Computed values

| Compound | Symmetry | Case | Method | n-type conductivity effective mass from HSE06 bands [m₀] |
|---|---|---|---|---|
| molybdenum diselenide (MoSe2) | P-6m2, hexagonal | carriers: electrons | a thermal average over PBEsol's bands (fitted to HSE06's, with spin-orbit coupling) | 0.620 |